DFT results

Al5B2As7 in R3m, rhombohedral by DFT-r2SCAN → unit cell volume (hexagonal axes) 854.6 Å³, number of atoms in the cell 42, volume per atom 20.35 Å³
InRh2Fe in Pm-3m, cubic by PET-OMat-S (machine-learned potential) → unit cell volume (Z = 4) 244.3 Å³, volume per atom 15.27 Å³
ZnMgBa6O8 in R32, rhombohedral by DFT-PBEsol → unit cell volume (hexagonal axes) 873.5 Å³, number of atoms in the cell 48
Mg3Cd2O5 in P21/m by DFT-r2SCAN → unit cell volume 878.4 Å³, number of formula units Z 8, volume per atom 10.98 Å³
Y2InN3 in I4/mmm by DFT-r2SCAN → unit cell volume 168.9 Å³, number of atoms in the cell 12
TaCo7O12 in R3, rhombohedral by r2SCAN+U → unit cell volume (hexagonal axes) 582.0 Å³, number of formula units Z 3
TiNb4 in R-3m by DFT-HSE06 → unit cell volume (hexagonal axes, Z = 3) 265.3 Å³, volume per atom 17.69 Å³
GaB3N3P in Amm2, orthorhombic by DFT-r2SCAN → unit cell volume (Z = 2) 205.8 Å³
TiInTl3GeO10 in P21/m, monoclinic by DFT-HSE06 → unit cell volume 409.0 Å³, number of formula units Z 2
SnAg in Amm2, orthorhombic by DFT-HSE06 → unit cell volume (12 atoms) 279.3 Å³
calcite-type gallium borate in R-3c, rhombohedral by PET-OMat-S (machine-learned potential) → unit cell volume (hexagonal axes) 267.9 Å³, number of atoms in the cell 30
LuSI in Pmmn by DFT-HSE06 → unit cell volume (6 atoms) 219.3 Å³